DFT results

Within r²SCAN, Ga$_{3}$V$_{2}$Hf$_{3}$ [P6$_{3}$/mcm] is found to have a g(E$_{F}$) of 0.35 per eV per atom.

Within r²SCAN, PdRhNi$_{3}$ [P-1] is found to have a g(E$_{F}$) of 1.05 per eV per atom.

Within r²SCAN, Rh$_{2}$Ni$_{6}$Mn [C2/m] is found to have a g(E$_{F}$) of 0.99 per eV per atom.

Within r²SCAN, RuCu2Zn8 [C2/m] is found to have a g(E$_{F}$) of 0.26 per eV per atom.

Within r²SCAN, Sc$_{5}$Si$_{2}$Sb [I4/mcm] is found to have a g(E$_{F}$) of 0.72 per eV per atom.

ZnBaSb$_{2}$ [I4/mmm] was studied in r²SCAN+rVV10, where its g(E$_{F}$) equals 0.13 per eV per atom.